Sc3Co2Ga in P4/mmm, -1.2% [001] uniaxial strain by GGA-PBEsol → lowest zone-center optical phonon frequency (negative if imaginary) 97.66 cm-1
chalcopyrite copper aluminium diselenide, +1% (100) biaxial strain by r²SCAN → lowest zone-center optical phonon frequency (negative if imaginary) 65.00 cm-1, mean high-frequency relative permittivity 6.974, static refractive index n(0) averaged over directions 2.641; vs experiment: unstrained CuAlSe2 (chalcopyrite, I-42d): electronic permittivity = 6.3 (from refractive index squared), refractive index = 2.6